orthorhombic TiNiSi in Pnma, electrons
functional: HSE06 + spin-orbit coupling
peak relaxation-time-normalized power factor at 300 K: 2.9 ×10¹⁰ W/(m K² s)
peak relaxation-time-normalized power factor at 600 K: 10 ×10¹⁰ W/(m K² s)
peak relaxation-time-normalized power factor at 900 K: 16 ×10¹⁰ W/(m K² s)

Ba2Ta6O15(TeO3)2 in C2/m, electrons
functional: HSE06 + spin-orbit coupling
maximum PF/τ at 300 K with a Seebeck coefficient of at least 100 μV/K in magnitude: 16 ×10¹⁰ W/(m K² s)

Sr₂ZnF₆ in Cmce, electrons
functional: r²SCAN + spin-orbit coupling
peak relaxation-time-normalized power factor at 300 K: 3.3 ×10¹⁰ W/(m K² s)
peak relaxation-time-normalized power factor at 600 K: 8.9 ×10¹⁰ W/(m K² s)
peak relaxation-time-normalized power factor at 900 K: 16 ×10¹⁰ W/(m K² s)

half-Heusler zirconium nickel tin, electrons
functional: HSE06 + spin-orbit coupling
peak relaxation-time-normalized power factor at 300 K: 13 ×10¹⁰ W/(m K² s)
peak relaxation-time-normalized power factor at 600 K: 36 ×10¹⁰ W/(m K² s)
peak relaxation-time-normalized power factor at 900 K: 62 ×10¹⁰ W/(m K² s)

AgHgSbSe2 in P21/m, holes
functional: r²SCAN + spin-orbit coupling
remark: The undoped crystal's own electrons and holes change the coefficient by 10 μV/K or more up to 10¹⁸ per cm³ at 300 K, up to 10¹⁹ at 600 K and up to 10²⁰ at 900 K, and the second set's often at heavier doping and lower temperature too. Those values, of which some even have their sign reversed, hang on the gap, and on giving electrons and holes the same relaxation time. r2SCAN usually makes a gap too narrow. HSE06 gives these bands a gap of 0.33 eV
peak relaxation-time-normalized power factor at 300 K: 12 ×10¹⁰ W/(m K² s)
peak relaxation-time-normalized power factor at 600 K: 37 ×10¹⁰ W/(m K² s)
peak relaxation-time-normalized power factor at 900 K: 61 ×10¹⁰ W/(m K² s)

LaY3O6 in Ia-3, electrons
functional: HSE06 + spin-orbit coupling
maximum PF/τ at 300 K with a Seebeck coefficient of at least 100 μV/K in magnitude: 3.2 ×10¹⁰ W/(m K² s)

Sr₃B₆O₁₁F₂ in P2₁, holes
functional: HSE06 + spin-orbit coupling
remark: The holes are so heavy that they may hop rather than move in bands, which the calculation assumes
peak relaxation-time-normalized power factor at 300 K: 1.8 ×10¹⁰ W/(m K² s)
peak relaxation-time-normalized power factor at 600 K: 1.1 ×10¹⁰ W/(m K² s)
peak relaxation-time-normalized power factor at 900 K: 0.87 ×10¹⁰ W/(m K² s)

PbReO₄Cl in Pmn2₁, holes
functional: HSE06 + spin-orbit coupling
peak relaxation-time-normalized power factor at 300 K: 7.6 ×10¹⁰ W/(m K² s)
peak relaxation-time-normalized power factor at 600 K: 11 ×10¹⁰ W/(m K² s)
peak relaxation-time-normalized power factor at 900 K: 14 ×10¹⁰ W/(m K² s)

indium monosulfide (InS) in P6̄m2, holes
functional: HSE06 + spin-orbit coupling
peak relaxation-time-normalized power factor at 300 K: 6.4 ×10¹⁰ W/(m K² s)
peak relaxation-time-normalized power factor at 600 K: 15 ×10¹⁰ W/(m K² s)

Ba(AsF₆)F in P1̄, electrons
functional: r²SCAN + spin-orbit coupling
peak relaxation-time-normalized power factor at 300 K: 4.0 ×10¹⁰ W/(m K² s)
peak relaxation-time-normalized power factor at 600 K: 9.9 ×10¹⁰ W/(m K² s)
peak relaxation-time-normalized power factor at 900 K: 15 ×10¹⁰ W/(m K² s)

Cu2SiS3 in Imm2, holes
functional: r²SCAN + spin-orbit coupling
remark: The undoped crystal's own electrons and holes change the coefficient by 10 μV/K or more up to 10¹⁹ per cm³ at 600 K and up to 10²⁰ at 900 K, and the second set's often at heavier doping and lower temperature too. Those values, of which some even have their sign reversed, hang on the gap, and on giving electrons and holes the same relaxation time. r2SCAN usually makes a gap too narrow. HSE06 gives these bands a gap of 1.14 eV
peak relaxation-time-normalized power factor at 300 K: 12 ×10¹⁰ W/(m K² s)
peak relaxation-time-normalized power factor at 600 K: 21 ×10¹⁰ W/(m K² s)
peak relaxation-time-normalized power factor at 900 K: 29 ×10¹⁰ W/(m K² s)

layered perovskite strontium pyroniobate in Cmc2₁, holes
functional: r²SCAN + spin-orbit coupling
peak relaxation-time-normalized power factor at 300 K: 11 ×10¹⁰ W/(m K² s)
peak relaxation-time-normalized power factor at 600 K: 20 ×10¹⁰ W/(m K² s)
peak relaxation-time-normalized power factor at 900 K: 28 ×10¹⁰ W/(m K² s)

SrZn(OH)₄·H₂O in P1̄, electrons
functional: r²SCAN + spin-orbit coupling
peak relaxation-time-normalized power factor at 300 K: 2.8 ×10¹⁰ W/(m K² s)
peak relaxation-time-normalized power factor at 600 K: 7.9 ×10¹⁰ W/(m K² s)
peak relaxation-time-normalized power factor at 900 K: 14 ×10¹⁰ W/(m K² s)

Ba₂PdHfO₆ in Fm3̄m, holes
functional: r²SCAN + spin-orbit coupling
remark: The undoped crystal's own electrons and holes change the coefficient by 10 μV/K or more up to 10¹⁸ per cm³ at 900 K, and the second set's often at heavier doping and lower temperature too. Those values hang on the gap, and on giving electrons and holes the same relaxation time. r2SCAN usually makes a gap too narrow. HSE06 gives these bands a gap of 2.85 eV
peak relaxation-time-normalized power factor at 300 K: 20 ×10¹⁰ W/(m K² s)
peak relaxation-time-normalized power factor at 600 K: 42 ×10¹⁰ W/(m K² s)
peak relaxation-time-normalized power factor at 900 K: 52 ×10¹⁰ W/(m K² s)

Ag₃SbS₄ in I4̄2m, holes
functional: r²SCAN + spin-orbit coupling
remark: The undoped crystal's own electrons and holes change the coefficient by 10 μV/K or more up to 10¹⁹ per cm³ at 600 K and up to 10¹⁹ at 900 K, and the second set's often at heavier doping and lower temperature too. Those values, of which some even have their sign reversed, hang on the gap, and on giving electrons and holes the same relaxation time. r2SCAN usually makes a gap too narrow. HSE06 gives these bands a gap of 1.16 eV
peak relaxation-time-normalized power factor at 300 K: 26 ×10¹⁰ W/(m K² s)
peak relaxation-time-normalized power factor at 600 K: 59 ×10¹⁰ W/(m K² s)
peak relaxation-time-normalized power factor at 900 K: 73 ×10¹⁰ W/(m K² s)

ordered GeSe₀.₂₅S₀.₇₅ in P1̄, holes
functional: HSE06 + spin-orbit coupling
maximum PF/τ at 300 K with a Seebeck coefficient of at least 100 μV/K in magnitude: 11 ×10¹⁰ W/(m K² s)

SrAlSiN3 in P21, holes
functional: HSE06 + spin-orbit coupling
peak relaxation-time-normalized power factor at 300 K: 5.9 ×10¹⁰ W/(m K² s)
peak relaxation-time-normalized power factor at 600 K: 16 ×10¹⁰ W/(m K² s)
peak relaxation-time-normalized power factor at 900 K: 28 ×10¹⁰ W/(m K² s)

Mg₂ZnP₂ in P3m1, electrons
functional: r²SCAN + spin-orbit coupling
maximum PF/τ at 600 K with a Seebeck coefficient of at least 100 μV/K in magnitude: 48 ×10¹⁰ W/(m K² s)

Ba3(BO3)2 in R-3c, electrons
functional: HSE06 + spin-orbit coupling
peak relaxation-time-normalized power factor at 300 K: 16 ×10¹⁰ W/(m K² s)
peak relaxation-time-normalized power factor at 600 K: 34 ×10¹⁰ W/(m K² s)
peak relaxation-time-normalized power factor at 900 K: 46 ×10¹⁰ W/(m K² s)

Ba2DySbO6 in Fm-3m, electrons
functional: r²SCAN + spin-orbit coupling
peak relaxation-time-normalized power factor at 300 K: 7.1 ×10¹⁰ W/(m K² s)
peak relaxation-time-normalized power factor at 600 K: 24 ×10¹⁰ W/(m K² s)
peak relaxation-time-normalized power factor at 900 K: 45 ×10¹⁰ W/(m K² s)

SrAg2SiSe2S2 in C2, electrons
functional: r²SCAN + spin-orbit coupling
remark: The undoped crystal's own electrons and holes change the coefficient by 10 μV/K or more up to 10¹⁸ per cm³ at 900 K, and the second set's often at heavier doping and lower temperature too. Those values hang on the gap, and on giving electrons and holes the same relaxation time. r2SCAN usually makes a gap too narrow. HSE06 gives these bands a gap of 1.35 eV
peak relaxation-time-normalized power factor at 300 K: 2.2 ×10¹⁰ W/(m K² s)
peak relaxation-time-normalized power factor at 600 K: 8.9 ×10¹⁰ W/(m K² s)
peak relaxation-time-normalized power factor at 900 K: 17 ×10¹⁰ W/(m K² s)

AgAs₂ in P2₁/c, holes
functional: r²SCAN + spin-orbit coupling
remark: The undoped crystal's own electrons and holes change the coefficient by 10 μV/K or more up to 10¹⁸ per cm³ at 600 K and up to 10¹⁹ at 900 K, and the second set's often at heavier doping and lower temperature too. Those values, of which some even have their sign reversed, hang on the gap, and on giving electrons and holes the same relaxation time. r2SCAN usually makes a gap too narrow. HSE06 gives these bands a gap of 0.95 eV
maximum PF/τ at 300 K with a Seebeck coefficient of at least 100 μV/K in magnitude: 18 ×10¹⁰ W/(m K² s)

SnTaNbO₆ in Cm, electrons
functional: r²SCAN + spin-orbit coupling
peak relaxation-time-normalized power factor at 300 K: 6.8 ×10¹⁰ W/(m K² s)
peak relaxation-time-normalized power factor at 600 K: 16 ×10¹⁰ W/(m K² s)
peak relaxation-time-normalized power factor at 900 K: 23 ×10¹⁰ W/(m K² s)

yttrium(III) sulfide (Y₂S₃) in Pnma, holes
functional: r²SCAN + spin-orbit coupling
remark: The undoped crystal's own electrons and holes change the coefficient by 10 μV/K or more up to 10¹⁸ per cm³ at 900 K, and the second set's often at heavier doping and lower temperature too. Those values hang on the gap, and on giving electrons and holes the same relaxation time. r2SCAN usually makes a gap too narrow. HSE06 gives these bands a gap of 1.44 eV
maximum PF/τ at 300 K with a Seebeck coefficient of at least 100 μV/K in magnitude: 5.7 ×10¹⁰ W/(m K² s)

SrHgO2 in R-3m, electrons
functional: r²SCAN + spin-orbit coupling
maximum PF/τ at 300 K with a Seebeck coefficient of at least 100 μV/K in magnitude: 4.2 ×10¹⁰ W/(m K² s)

BaPd(PO4)2 in C2/m, electrons
functional: r²SCAN + spin-orbit coupling
remark: The undoped crystal's own electrons and holes change the coefficient by 10 μV/K or more up to 10¹⁸ per cm³ at 900 K, and the second set's often at heavier doping and lower temperature too. Those values hang on the gap, and on giving electrons and holes the same relaxation time. r2SCAN usually makes a gap too narrow. HSE06 gives these bands a gap of 2.62 eV
peak relaxation-time-normalized power factor at 300 K: 18 ×10¹⁰ W/(m K² s)
peak relaxation-time-normalized power factor at 600 K: 30 ×10¹⁰ W/(m K² s)
peak relaxation-time-normalized power factor at 900 K: 35 ×10¹⁰ W/(m K² s)

Ba2TeSe2 in I4/mmm, electrons
functional: HSE06 + spin-orbit coupling
peak relaxation-time-normalized power factor at 600 K: 25 ×10¹⁰ W/(m K² s)
peak relaxation-time-normalized power factor at 900 K: 52 ×10¹⁰ W/(m K² s)

ordered Hf₀.₈₇₅Zr₀.₁₂₅O₂ in P1̄, holes
functional: HSE06 hybrid DFT
peak relaxation-time-normalized power factor at 300 K: 13 ×10¹⁰ W/(m K² s)
peak relaxation-time-normalized power factor at 600 K: 22 ×10¹⁰ W/(m K² s)
peak relaxation-time-normalized power factor at 900 K: 29 ×10¹⁰ W/(m K² s)

In₂TeSe₂ in C2/m, holes
functional: HSE06 + spin-orbit coupling
peak relaxation-time-normalized power factor at 300 K: 9.8 ×10¹⁰ W/(m K² s)
peak relaxation-time-normalized power factor at 600 K: 15 ×10¹⁰ W/(m K² s)
peak relaxation-time-normalized power factor at 900 K: 18 ×10¹⁰ W/(m K² s)

K₃YV₂O₈ in P3̄m1, holes
functional: r²SCAN + spin-orbit coupling
peak relaxation-time-normalized power factor at 300 K: 24 ×10¹⁰ W/(m K² s)
peak relaxation-time-normalized power factor at 600 K: 30 ×10¹⁰ W/(m K² s)
peak relaxation-time-normalized power factor at 900 K: 30 ×10¹⁰ W/(m K² s)

CaVSbO₆ in P3̄1c, electrons
functional: HSE06 + spin-orbit coupling
peak relaxation-time-normalized power factor at 300 K: 9.4 ×10¹⁰ W/(m K² s)
peak relaxation-time-normalized power factor at 600 K: 17 ×10¹⁰ W/(m K² s)
peak relaxation-time-normalized power factor at 900 K: 22 ×10¹⁰ W/(m K² s)

SrSnV₂O₈ in C2/c, electrons
functional: r²SCAN + spin-orbit coupling
peak relaxation-time-normalized power factor at 300 K: 15 ×10¹⁰ W/(m K² s)
peak relaxation-time-normalized power factor at 600 K: 22 ×10¹⁰ W/(m K² s)
peak relaxation-time-normalized power factor at 900 K: 23 ×10¹⁰ W/(m K² s)